Computed values

DFT-HSE06 predicts that Er substituting for Gd in GdScO3 (Pnma) (1 in 8) has a calculated ε(lowest unoccupied) − ε(highest occupied) of 5.711 eV, a net spin magnetization integrated over the cell of 52 μ_B and a maximum site-projected spin moment of 6.847 μ_B.

r2SCAN + SOC predicts that conduction-band electrons in BaZn3ScGaO7 (P63mc) has a maximum PF/τ at 300 K of 2.4 ×10¹⁰ W/(m K² s), a maximum PF/τ at 600 K of 6.5 ×10¹⁰ W/(m K² s) and a maximum PF/τ at 900 K of 12 ×10¹⁰ W/(m K² s).

DFT-r2SCAN predicts that Ca3YO4 (R-3m) has an energy width ΔE of the transparent range above the lowest plasmon resonance of 2.84 eV, a width of the photon-energy range with indefinite permittivity of 0.95 eV, a metric chroma (C*) of 66, a L* colour parameter of 66, a color coordinate a* of 18 and a b* value of 63.

DFT-r2SCAN predicts that the 121Sb Mössbauer spectrum of Ba2Cu4Sb3As (P-4m2) has an average isomer shift relative to InSb of 0.69 mm/s.